Within DFT-r2SCAN, the (100) CuPZr₄ surface (P4/mcc, tetragonal) (top layer a half layer of Cu, then Zr) is found to have a tensile surface stress averaged over directions of 1.9 N/m. Within Boltzmann equation in the hybrid HSE06, Hf4WO11 (C2) (temperature: 300) is found to have a mean lattice thermal conductivity at 300 K by the Boltzmann equation in HSE06 of 6.42 W/(m K), a lattice thermal conductivity in HSE06 at 300 K in the worst direction of 4.08 W/(m K), a ratio of the lattice thermal conductivity in HSE06 at 300 K in the best direction to that in the worst of 2.4, a mean width of the phonons, as a share of their frequency, in HSE06 at 300 K of 1.9 % and a share of the lattice thermal conductivity that is tunnelling between modes at 300 K by the Boltzmann equation in HSE06 of 5.88 %.